Simulation summary

Crystal & Space group & System & Method & Remark & Result \\
\hline
monoclinic SbAsF8 & P21/m, no. 11 & - & r²SCAN+rVV10 & - & convex hull distance ΔE_hull 0.0 meV atom⁻¹; cohesive energy of the solid 3.69 eV atom⁻¹; mass per unit volume 3.91 g/cm3; formation energy with SOC -2.386 eV atom⁻¹ \\
Ba3(BO3)P & P63/mmc & O on P's site & r²SCAN with HSE06 band edges & - & (0/+) thermodynamic transition level above the valence band edge 1.34 eV; (0/+) thermodynamic transition level below the conduction band edge 0.93 eV; (−/0) thermodynamic transition level above the valence band edge 2.00 eV \\
tetragonal yttrium vanadate & I41/amd, no. 141 & vanadium self-interstitial, in the growth that favours it most & r²SCAN with HSE06 band edges & further charges may be stable & defect formation enthalpy with the Fermi energy at midgap -0.61 eV \\
monoclinic In2Ga2N3As & Cm, no. 8 & - & GGA-PBEsol & - & a 13.43 Å; length of lattice vector b 3.415 Å; lattice parameter c 6.231 Å; mass per unit volume 6.349 g/cm3; avg. NN distance r_NN 2.083 Å; β angle of the conventional unit cell 117.2 ° \\
rhombohedral aluminum(III) oxide & R-3c, no. 167 & Mg_i migration, corundum, 2+ charge state & HSE & - & migration barrier in all three dimensions 2.51 eV \\
wurtzite zinc monoxide & P63mc, no. 186 & missing O atom (v_O) & HSE & - & (0/2+) thermodynamic transition level above the valence band edge 1.63 eV; (0/2+) thermodynamic transition level below the conduction band edge 0.90 eV \\
monoclinic Y3CuO5 & P21/m, no. 11 & - & r²SCAN & - & average volume per atom 15.2 Å^3/atom \\
orthorhombic SrZn2O3 & Cmc21, no. 36 & temperature: 300, grain: 20 & Boltzmann equation in the hybrid HSE06 & - & orientationally averaged κ_ph at T = 300 K from the BTE with HSE06 force constants 5.58 W m-1 K-1; lattice thermal conductivity along the least conductive direction at 300 K (BTE, HSE06) 4.49 W m-1 K-1; κ_L anisotropy (max/min) at 300 K from the HSE06 phonon BTE 1.45; mean relative phonon linewidth at 300 K (BTE, HSE06) 2.07 %; relative weight of the Wigner coherence term in κ_lat at 300 K (BTE with the HSE06 hybrid functional) 4.34 %; κ_l,avg (HSE06, T = 300 K, grain size 20 nm) 2.57 W m-1 K-1 \\
trigonal Sc2ZrN3 & P-3m1, no. 164 & - & r²SCAN & - & magnetic moment per atom 0.00 μ_B/atom \\
tetragonal Zr2Pt2GaBi & I-42d, no. 122 & - & r²SCAN & - & elastic constant C11 202 GPa; elastic constant C12 105 GPa; elastic constant C13 103 GPa; elastic constant C33 201 GPa; elastic constant C44 66.7 GPa; elastic constant C66 66.7 GPa \\
monoclinic FeCo4Ga & C2/m, no. 12 & - & r²SCAN & - & number of 3d electrons per iron atom in filled states 6.7; mean energy of the filled iron 3d states measured from the Fermi level -3.32 eV; number of 3d electrons per cobalt atom in filled states 7.8; mean energy of the filled cobalt 3d states measured from the Fermi level -2.92 eV; number of 4s electrons per gallium atom in filled states 1.2; mean energy of the filled gallium 4s states measured from the Fermi level -7.83 eV \\
orthorhombic Co5NiPt6 & Immm, no. 71 & - & r²SCAN + spin-orbit coupling & - & Ni orbital moment for magnetization along the b axis 0.064 Bohr magnetons \\